Pb3SbF9 [P4/nmm]; r2SCAN+rVV10; magnetic moment 0.00 μB per formula unit
LaMn2SiP [I4mm]; DFT-r2SCAN; total magnetic moment per formula unit 0.00 μ_B
ScMnFe4 [No. 216]; DFT-r2SCAN; total spin moment 12.94 μB per formula unit
SrIrFeB2 [No. 119]; DFT-r2SCAN (remark: another spin order may be lower); total magnetic moment per formula unit 1.08 μ_B
MnNi5 [No. 65]; HISS; magnetic moment 8.92 μB/formula unit
LiTmSiO4 [No. 62]; DFT-HSE06 (remark: 4f moments left out); net moment per formula unit 0.00 μB
ErMnNi4 [No. 216]; DFT-r2SCAN (remark: 4f moments left out); net moment 5.51 μB/formula unit
FeCrSi2 [No. 4]; DFT-PBE (remark: other calculations of this phase find no net moment); total magnetic moment 1.29 μB per formula unit
Ag2RhAu [No. 65]; DFT-HSE06 (remark: another spin order may be lower); total magnetic moment 1.22 μB/formula unit
YNiSi [No. 62]; DFT-PBE; magnetic moment 0.00 μB per formula unit
Fe2PdSn [No. 11]; DFT-r2SCAN (remark: the magnetic order is undecided); total spin moment per formula unit 5.42 μB
Au2TiAl [P4/mmm]; WC (remark: doubtful: the run may have ended in a false, metastable or unconverged electronic or spin state); net moment 0.00 μB/formula unit
Ca7Sc16RhSe32 [No. 12]; DFT-r2SCAN; net moment 0.00 μB/formula unit
TaSe2Cl2 [No. 12]; r2SCAN+rVV10; total spin moment per formula unit 0.00 μB
ZrTaVO7 [P21/m]; r2SCAN+rVV10; magnetic moment 0.00 μB per formula unit
MnSc2Se4 [Fd-3m]; DFT-r2SCAN; magnetic moment per formula unit 0.00 μB
CsTlSnTe3 [Cmcm]; r2SCAN+rVV10; magnetic moment 0.00 μB/formula unit
SrNi2B2 [Cmcm]; DFT-r2SCAN; magnetic moment per formula unit 0.00 μB
Cu7Se4 [No. 141]; DFT-r2SCAN; total spin moment 0.00 μB/formula unit
La2Y2Ni3O10 [No. 139]; PBE+U (remark: another spin order may be lower); magnetic moment per formula unit 3.99 μB
Na2CaEuF8 [I-4m2]; DFT-r2SCAN; total spin moment per formula unit 5.00 μB
Hf3RhMn2Al3 [P-62m]; rev-vdW-DF2 (remark: another spin order may be lower); magnetic moment 2.85 μB/formula unit
HfNb3Al2C2 [No. 156]; DFT-r2SCAN; total spin moment per formula unit 0.00 μB
clinopyroxene LiGe2VO6; r2SCAN+U; magnetic moment 0.00 μB per formula unit
AuGe [P63/mmc]; DFT-r2SCAN; magnetic moment 0.00 μB/formula unit
K2Ge2TeO8 [No. 12]; r2SCAN+rVV10; total spin moment 0.00 μB per formula unit
orthorhombic EuMnO3; optB88-vdW; magnetic moment per formula unit 3.13 μB
PbFCl-type NdSF; DFT-PBEsol (remark: other calculations of this phase find no net moment); magnetic moment per formula unit 3.0 μB
CoCu2O3 [Cmmm]; DFT-PBEsol (remark: not the ground state); total magnetic moment 2.95 μB per formula unit
MgBeH4 [No. 141]; r2SCAN+rVV10; total magnetic moment 0.00 μB per formula unit
Ti2V3Cr [No. 166]; DFT-r2SCAN; total spin moment per formula unit 2.01 μB
Mn3HgTe4 [No. 160]; DFT-r2SCAN (remark: not the ground state); magnetic moment 15.00 μB per formula unit